Task: estimate the r2SCAN+rVV10 result for Ag2CdP2S6 (C2/c).
Answer: Cv (T = 50 K) 79 J/(mol K), Cv (T = 100 K) 144 J/(mol K), Cv (T = 200 K) 211 J/(mol K), Cv (T = 298 K) 239 J/(mol K), Cv (T = 600 K) 264 J/(mol K) and Cv (T = 1000 K) 271 J/(mol K)